{"compound": "orthorhombic SrO₂", "space_group": "No. 33", "method": "r2SCAN", "conventional cell volume (12 atoms) [Å³]": 176.6}
{"compound": "Na2BiRuO6", "space_group": "R-3", "method": "r2SCAN", "conventional cell volume (hexagonal axes) [Å³]": 790.8, "number of formula units Z": 6, "volume per atom [Å³]": 13.18}
{"compound": "Zr2PdAu3Al2", "space_group": "P3m1", "method": "r2SCAN", "conventional cell volume (8 atoms) [Å³]": 144.8}
{"compound": "tetragonal Cd₅OTe₄", "space_group": "No. 119", "method": "HSE06", "conventional cell volume [Å³]": 602.6, "number of formula units Z": 2}
{"compound": "antifluorite K₂Se", "space_group": "No. 225", "method": "PBEsol+D3(BJ)", "conventional cell volume (Z = 4) [Å³]": 412.7}
{"compound": "tetragonal Th₄Cu₃AgAs₄O₄", "space_group": "No. 121", "method": "r2SCAN", "conventional cell volume (32 atoms) [Å³]": 546.1}
{"compound": "rhombohedral HfTi₄Nb₂", "space_group": "No. 166", "method": "r2SCAN", "conventional cell volume (hexagonal axes, 21 atoms) [Å³]": 386.0}
{"compound": "cubic WGeO₄", "space_group": "No. 198", "method": "PET-OMat-S (machine-learned potential)", "conventional cell volume (Z = 4) [Å³]": 458.6}
{"compound": "monoclinic Cu₂MnSnSeS₃", "space_group": "No. 8", "method": "r2SCAN", "conventional cell volume [Å³]": 337.6, "number of formula units Z": 2}
{"compound": "LiSnSb", "space_group": "F-43m", "method": "PBE", "conventional cell volume (12 atoms) [Å³]": 295.2}
{"compound": "rhombohedral ZrTa₄N₅", "space_group": "No. 166", "method": "r2SCAN", "conventional cell volume (hexagonal axes) [Å³]": 327.6, "number of atoms in the cell": 30, "volume per atom [Å³]": 10.92}
{"compound": "GeS2O8", "space_group": "C2/m", "method": "r²SCAN+D3(BJ)", "conventional cell volume [Å³]": 276.1, "number of formula units Z": 2}
{"compound": "orthorhombic HfW₂TiO₈", "space_group": "No. 44", "method": "r2SCAN", "conventional cell volume [Å³]": 273.1, "number of formula units Z": 2}
{"compound": "orthorhombic Fe₂InPb", "space_group": "No. 44", "method": "PET-OMat-S (machine-learned potential)", "conventional cell volume [Å³]": 453.8, "number of formula units Z": 6}
{"compound": "ε-TaN", "space_group": "No. 189", "method": "PET-OMAD-S (machine-learned potential)", "conventional cell volume [Å³]": 67.46, "number of formula units Z": 3}
{"compound": "tetragonal W₃Ta", "space_group": "No. 123", "method": "PET-OMAD-S (machine-learned potential)", "conventional cell volume (4 atoms) [Å³]": 64.41}
{"compound": "hexagonal Tl₃MnO₄", "space_group": "No. 173", "method": "r2SCAN", "conventional cell volume (Z = 2) [Å³]": 334.7}
{"compound": "tetragonal CsSnBr₃", "space_group": "No. 127", "method": "r²SCAN+rVV10", "conventional cell volume [Å³]": 380.1, "number of formula units Z": 2}
{"compound": "C8H16N2O8S2", "space_group": "P-1", "method": "PET-MAD-S 1.6+D3(BJ) (machine-learned potential)", "conventional cell volume (36 atoms) [Å³]": 319.7}
{"compound": "K3Bi2MnSe6", "space_group": "C2/m", "method": "r²SCAN+rVV10", "conventional cell volume (24 atoms) [Å³]": 675.8}
{"compound": "HfZrMo4N6", "space_group": "P312", "method": "PBEsol", "conventional cell volume (12 atoms) [Å³]": 124.9}
{"compound": "Nb4MoSi3", "space_group": "I4/mcm", "method": "SevenNet-l3i5 (machine-learned potential)", "conventional cell volume (32 atoms) [Å³]": 510.1}
{"compound": "rhombohedral BaSrBiSbO₆", "space_group": "No. 146", "method": "r²SCAN+rVV10", "conventional cell volume (hexagonal axes, 30 atoms) [Å³]": 455.1}
{"compound": "trigonal Cd₂HgS₂Te", "space_group": "No. 156", "method": "PBEsol", "conventional cell volume [Å³]": 166.9, "number of atoms in the cell": 6}